DFT results

[r2SCAN] NaVTeO6 in R3: net moment = 0.00 μB/formula unit
[r2SCAN] LiAu2Al2 in P-3m1: net magnetic moment = 0.00 μB per formula unit
[PBEsol] Gd2Co2Pb5Si in Amm2 (remark: another spin order may be lower): total magnetic moment = 13.75 μB per formula unit
[r2SCAN] Li3Ag3CuF8 in C2/m: magnetic moment per formula unit = 0.00 μB